According to DFT-PBEsol, ZnIn2GeO6 [P-6m2] has a cell volume (10 atoms) of 119.5 Å³.

At the r2SCAN+D4 level, Sr₂OTe [P4/nmm] shows a cell volume V (8 atoms) of 215.9 Å³.

At the DFT-r2SCAN level, NbZrO₄ [Cmmm] shows a unit cell volume of 149.2 Å³ and a number of atoms in the cell of 12.

According to DFT-r2SCAN, Ge [P41212] has a volume of the unit cell of 465.4 Å³ and a number of atoms in the cell of 20.

According to DFT-PBEsol, chalcopyrite SnCdSb₂ has a unit cell volume (Z = 4) of 548.4 Å³.

According to PET-OMAD-S (machine-learned potential), Al₄Sb₃As [P4̄3m] has a unit cell volume of 219.8 Å³ and a number of formula units Z of 1.

At the DFT-r2SCAN level, Ga₃PdRh₂Sc₃ [P6̄2m] shows a cell volume V (9 atoms) of 151.7 Å³.

According to DFT-PBEsol, Pd5S [C2/m] has a unit cell volume of 173.1 Å³ and a number of atoms in the cell of 12.